{"compound": "Ag₄SbTe", "space_group": "P4/mmm, #123", "method": "r2SCAN", "energy above the hull (EAH) [meV atom⁻¹]": 83, "E_coh [eV atom⁻¹]": 2.68, "density of states at the Fermi level [per eV per atom]": 0.20, "bare linear specific-heat coefficient γ_b [mJ/(mol K²)]": 2.82, "crystallographic density D_x [g/cm3]": 7.91, "formation energy with SOC [eV atom⁻¹]": 0.036}
{"compound": "Nb₄TaZn", "space_group": "P4/mmm, #123", "method": "r2SCAN", "energy above the hull (EAH) [meV atom⁻¹]": 36, "E_coh [eV atom⁻¹]": 5.89, "density of states at the Fermi level [per eV per atom]": 0.94, "bare linear specific-heat coefficient γ_b [mJ/(mol K²)]": 13.26, "crystallographic density D_x [g/cm3]": 9.87, "formation energy with SOC [eV atom⁻¹]": -0.031}